Within HSE06+D3, C₄H₂₀Cl₆Ir₂O₆ [P1̄] (uniaxial strain ε = +3% along [100]) is found to have a theoretical direct band gap of 3.796 eV, a strain energy E_s of 0.486 meV per atom and an axial stress under uniaxial loading (tensile positive) of 0.549 GPa.

Within HSE06 + SOC, CB electrons in potassium yttrium vanadium oxide (K₃YV₂O₈) [P3̄m1] is found to have a thermoelectric power at 300 K and a carrier density of 1e+18 cm⁻³ of -606 μV/K, a thermoelectric power at 300 K and a carrier density of 1e+19 cm⁻³ of -409 μV/K, a thermoelectric power at 300 K and a carrier density of 1e+20 cm⁻³ of -222 μV/K and a thermoelectric power at 300 K and a carrier density of 1e+21 cm⁻³ of -80 μV/K.

Within hybrid DFT (HSE06), BaSc2AgZn [I4mm] is found to have a wavenumber of the lowest-lying optical phonon at the Brillouin zone centre (negative if imaginary) of 77.20 cm^-1.

Within DFT (PBEsol), Nb₅TaC₃N₃ [P3m1] is found to have a wavenumber of the lowest-lying optical phonon at the Brillouin zone centre (negative if imaginary) of 70.81 cm^-1, a phonon-limited in-plane resistivity ρ_ab at 300 K of 24.15 uOhm cm, a phonon contribution to the c-axis resistivity at 300 K of 19.76 uOhm cm, an electron-phonon coupling constant λ of 0.531 and a conduction-electron mean free path at 300 K of 5.405 nm.

Within DFT (r2SCAN), intermetallic Ca₂Pd₃CuAl₄ [P4̄m2] is found to have a DOS at the Fermi level of 0.46 per eV per atom.

magnesium platinum molybdenum oxide (MgPtMoO₆) [P1̄] was studied in PET-MAD, harmonic, on a structure that the potential relaxed and DFT didn't, where its lowest zone-center optical phonon frequency (MLIP, imaginary shown as negative) equals 35 cm^-1, its ω_max(Γ) (MLIP, no LO-TO splitting) equals 892 cm^-1, its lowest phonon frequency at cell-doubling wavevectors from a machine-learning potential (negative if imaginary) equals 14 cm^-1, its frequency of the most unstable phonon mode with a machine-learned interatomic potential (negative, or 0 if all modes are stable) equals 0 cm^-1, its maximum phonon frequency (machine-learning potential) equals 917 cm^-1 and its mean phonon frequency ⟨ω⟩ (MLIP) equals 401 cm^-1.

Within r2SCAN+rVV10, ordered SnTe₀.₅Se₀.₅ [Pmc2₁] is found to have a ratio of bulk modulus to shear modulus of 1.56, a longitudinal sound velocity of 2.90 km s⁻¹, a transverse elastic wave velocity v_t of 1.70 km s⁻¹, an average elastic wave velocity v_m of 1.89 km s⁻¹, a Debye temperature of 181 K and a minimum lattice thermal conductivity of 0.36 W/(m·K).

Within DFT (r2SCAN), intermetallic Zr₅CoBi₃ [P6₃/mcm] is found to have a K_0 of 106 GPa.

Within DFT (r2SCAN), NbCoGa5 [P4/mmm] is found to have a magnitude of the Co quadrupole coupling constant of 12.8 MHz and a highest NQR transition frequency for Co of 2.75 MHz.

Y₆Sn₂ON [Fm3̄m] was studied in DFT (r2SCAN), where its Y–N nearest-neighbor distance equals 2.37 Å, its Y–O nearest-neighbor distance equals 2.41 Å and its Y–Sn nearest-neighbor distance equals 3.38 Å.

β-selenium dioxide [Pmc2₁] was studied in r2SCAN+rVV10, where its thermal expansion coefficient along the a axis at 300 K equals 15.7 ppm/°C, its coefficient of linear thermal expansion (CLTE) parallel to b at 300 K equals 8.8 ppm/°C and its axial thermal expansivity α_c at 300 K equals 63.0 ppm/°C.

Within r2SCAN+U, Ni3VO4(AsO4) [C2/m] is found to have a Ni rms displacement from equilibrium along a, ⟨u_a²⟩^(1/2), at 298 K of 0.070 Å, a Ni rms displacement from equilibrium along b, ⟨u_b²⟩^(1/2), at 298 K of 0.065 Å, a square root of the c-axis mean-square displacement (MSD) of Ni at 298 K of 0.066 Å, a V rms displacement from equilibrium along a, ⟨u_a²⟩^(1/2), at 298 K of 0.058 Å, a V rms displacement from equilibrium along b, ⟨u_b²⟩^(1/2), at 298 K of 0.062 Å and a square root of the c-axis mean-square displacement (MSD) of V at 298 K of 0.059 Å.

Within PET-OMat-S (machine-learned potential), Cu2CdSiS2Te2 [C2] (+2% uniaxial strain along [001], other dimensions held) is found to have a wavenumber of the lowest-lying optical phonon at the Brillouin zone centre (negative if imaginary) of 50.03 cm^-1.

rubidium cadmium chloride [P6₃/mmc] (biaxial ε_∥ = +1.5%, (101̄0) plane) was studied in hybrid DFT (HSE06), where its theoretical direct band gap equals 4.851 eV, its strain energy E_s equals 1.278 meV per atom and its mean in-plane stress (negative in compression) equals 0.434 GPa.

Within PET-OMAD-S (machine-learned potential), scandium zirconium nitride (Sc₂ZrN) [Immm] is found to have a G_H of 41.97 GPa, an aggregate Young's modulus Y (VRH) of 109.8 GPa, a ν (Hill average) of 0.308, a longitudinal wave speed c_L in a polycrystal of 5.729 km s⁻¹, a transverse sound velocity v_t of the polycrystalline aggregate of 3.020 km s⁻¹ and a Debye temperature from elastic wave velocities of 386.4 K.

ordered CuGeAs₁.₅P₀.₅ [C2] was studied in DFT (r2SCAN), where its As 4s-band center vs. E_F (occupied states) equals -10.96 eV, its 4p orbital population per As atom (occupied states) equals 3.6, its As 4p-band center vs. E_F (occupied states) equals -3.16 eV, its 3p orbital population per P atom (occupied states) equals 3.8 and its P 3p-band center vs. E_F (occupied states) equals -3.47 eV.

F on the S site (F_S) in ordered GeSe₀.₇₅S₀.₂₅ [P1̄] was studied in r2SCAN+rVV10 with HSE06 band edges, where its luminescence band width at 300 K for capture of an electron by the defect with charge 0 equals 0.32 eV.

Within DFT (r2SCAN), a (201̄)-oriented ordered NiGe₀.₁₂₅Si₀.₈₇₅ surface [P1̄] (spin-paired calculation) is found to have a surface energy σ of 1.90 J m-2.

Within DFT (PBEsol), Mg2Zn3S5 [Imm2] (+1% uniaxial strain along [010]) is found to have a volume of 20.6 Å3/atom.

DyMgSn [I4/mmm] was studied in DFT (r2SCAN), where its number of electrons outside the atoms per formula unit equals 0.03.

intermetallic Sr₄AuGa₃ [Pmm2] was studied in DFT (r2SCAN), where its Sr 4d contribution to N(E_F) in states per eV per Sr atom equals 0.63, its Au 5d contribution to N(E_F) in states per eV per Au atom equals 0.090, its Ga 4s contribution to N(E_F) in states per eV per Ga atom equals 0.020 and its Ga 4p contribution to N(E_F) in states per eV per Ga atom equals 0.98.

Within r2SCAN+U, K₂Np₃O₈(SeO₃)₂ [P1̄] is found to have a formation energy of -2.32 eV per atom.

vanadium arsenide [Cmcm] was studied in time-dependent r2SCAN, where its TDDFT principal electron energy-loss peak position equals 20.5 eV.

intermetallic ScNiPdIn [F4̄3m] was studied in DFT (r2SCAN), where its 5s orbital population per In atom (occupied states) equals 1.2, its In 5s-band center vs. E_F (occupied states) equals -6.41 eV, its 5p orbital population per In atom (occupied states) equals 2.6 and its In 5p-band center vs. E_F (occupied states) equals -3.00 eV.